Computed values

formula  symmetry  theory  remark  result
nickel cyanamide  R-3m  r2SCAN+rVV10  -  magnetic moment per formula unit 0.00 μB
Li4CuZnO4 (lithium copper zinc oxide)  Pmm2  r2SCAN meta-GGA  the magnetic order is undecided  magnetic moment per formula unit 1.0 μB
rock-salt LaS  Fm-3m  r2SCAN meta-GGA  -  magnetic moment 0.00 μB/formula unit
RbTl2PuI6 (rubidium thallium plutonium iodide)  R3  r2SCAN+rVV10  -  total magnetic moment per formula unit 5.0 μB
ScAsS3  P2_1/m  r2SCAN meta-GGA  -  total spin moment per formula unit 0.00 μB
CuFeBi  P4/nmm  r2SCAN meta-GGA  another spin order may be lower  magnetic moment 2.71 μB per formula unit
iron(III) phosphate-II  -  r2SCAN meta-GGA  other calculations of this phase find no net moment  total spin moment per formula unit 5.00 μB
Li2Mg7  P-31m  r2SCAN meta-GGA  -  total magnetic moment per formula unit 0.00 μB
CaCuF4 (calcium copper fluoride)  I4/mcm  DFT (PBEsol)  other calculations of this phase find no net moment  magnetic moment 1.00 μB per formula unit
IrPTe  Pbca  r2SCAN meta-GGA  -  total magnetization per formula unit 0.00 Bohr magnetons
Au3TeBr  R3m  r2SCAN+D4  -  total magnetic moment 0.00 μB per formula unit
Fe-Pt compound Fe7Pt  I4/mmm  r2SCAN meta-GGA  another spin order may be lower  net magnetic moment 19.84 μB per formula unit
Co10Ge3Si3  P-62m  r2SCAN meta-GGA  -  net moment per formula unit 10.53 μB
SrCoPdAs2 (strontium cobalt palladium arsenide)  I-4m2  r2SCAN meta-GGA  -  total magnetic moment 0.00 μB per formula unit
ZnNiGeO4  P4_122  r2SCAN+U  -  total magnetic moment per formula unit 0.00 μB
Cr2Nb3O12 (chromium niobium oxide)  P2_12_12  r2SCAN meta-GGA  -  total magnetic moment per formula unit 3.00 μB
vanadyl arsenate  P4/n  r2SCAN+U  -  magnetic moment 0.00 μB per formula unit
Heusler Cu2MnSn  -  r2SCAN meta-GGA  -  net magnetic moment 4.14 μB per formula unit
Pd-Au-Be compound PdAuBe  P4mm  r2SCAN meta-GGA  -  magnetic moment 0.00 μB per formula unit
tungsten(VI) dioxydiiodide  I4/mmm  vdW-DF-cx  -  net moment per formula unit 0.00 μB
La2O2(O2)  C2/m  r2SCAN meta-GGA  -  net moment 0.00 μB/formula unit
AlCrO4F  P4_12_12  r2SCAN+rVV10  -  total spin moment per formula unit 0.00 μB
Co3Ni2Si5  P4/mmm  r2SCAN+rVV10  another spin order may be lower  total spin moment 2.37 μB/formula unit
Mn-Zn-Sn compound Mn6ZnSn6  P6/mmm  DFT (PBE)  another spin order may be lower  total spin moment 14.77 μB/formula unit
W2N3  P6322  r2SCAN meta-GGA  -  total magnetic moment 0.00 μB per formula unit
K2AmF7 (potassium americium fluoride)  C2/c  r2SCAN meta-GGA  -  total spin moment per formula unit 4.0 μB
TaRuPt4  F-43m  DFT (PBEsol)  another spin order may be lower  magnetic moment per formula unit 1.15 μB
Ta-Mo-Ga-Sn compound Ta8MoGa2Sn  P4_2/mmc  r2SCAN meta-GGA  -  net magnetic moment 0.00 μB/formula unit
Co2Ni  P-3m1  r2SCAN meta-GGA  -  total magnetization per formula unit 4.30 Bohr magnetons
Ca3AsP2  P-62m  r2SCAN+rVV10  -  net moment 0.00 μB/formula unit
Mn-Au-Zn compound MnAu12Zn3  P-6m2  r2SCAN meta-GGA  -  total magnetic moment per formula unit 0.00 μB
calcite-type VBO3  R-3c  DFT-LDA  -  net magnetic moment 2.0 μB per formula unit